Calculated properties

According to rSCAN, hexagonal ordered Ta<sub>2</sub>CSi<sub>0.5</sub>Ge<sub>0.5</sub> (P-6m2) has a heat of formation of -0.59 eV/atom.
At the r²SCAN level, orthorhombic Hf<sub>2</sub>Rh<sub>5</sub>Al (Pbam) shows a volume of 15.1 Å³ per atom.
At the r2SCAN+rVV10 level, amorphous C<sub>69</sub>Si<sub>31</sub> (mass density 2.896 g cm⁻³) (remark: a learned potential made the glass; this method failed its lab check; its conductivities tend to be low) shows a k<sub>AF</sub> (T = 600 K) of 1.55 W/m·K.
According to r²SCAN, hexagonal SrRh<sub>2</sub>Ga<sub>9</sub> (P6/mmm) has a volume of 18.5 Å³ per atom.
At the r2SCAN+U level, magnetoplumbite-type LaFe<sub>12</sub>O<sub>19</sub> shows a heat of formation of -1.85 eV/atom.
According to r²SCAN, cubic MgWFe<sub>4</sub> (F-43m) has a d ln M/d ln V of 1.43 and a K of 154 GPa.
According to r²SCAN, tetragonal Cr<sub>2</sub>Pd<sub>9</sub>Cu (P4/mmm) has an electric field gradient (EFG) V<sub>zz</sub> at chromium nuclei of 0.54 ×10²¹ V/m², a Cr-site field-gradient asymmetry parameter of 0.00, a Cr quadrupolar coupling constant C<sub>Q</sub> (absolute value) of 1.95 MHz, a highest pure quadrupole resonance frequency of chromium of 0.975 MHz, an electric field gradient (EFG) V<sub>zz</sub> at copper nuclei of 0.32 ×10²¹ V/m² and a Cu-site field-gradient asymmetry parameter of 0.00.
At the HISS level, LaY3Ag4Te8 (P1) shows a volume of 30.9 Å³ per atom.
According to r2SCAN+SOC, a (110)-oriented tetragonal HfPd<sub>2</sub>In surface (P4/mmm) (4.7 Å film) has a work function of 4.22 eV.
According to HSE06, a randomly substituted solid solution of Ge<sub>1.5</sub>Si<sub>0.5</sub>ON<sub>2</sub> (Cmc2<sub>1</sub>) has a calculated band gap E<sub>g</sub> of 4.88 eV.
At the r²SCAN level, tetragonal GdCo<sub>9</sub>Si<sub>2</sub> (I4<sub>1</sub>/amd) shows a DOS at the Fermi level of 0.71 per eV per atom.
At the r²SCAN level, cubic CoMn<sub>2</sub>Te<sub>4</sub> (Fd-3m) shows a modulus of the Co atomic spin moment with SO coupling of 2.10 Bohr magnetons, a modulus of the Mn atomic spin moment with SO coupling of 4.02 Bohr magnetons and a total spin moment (SOC included) of 5.32 μB per formula unit.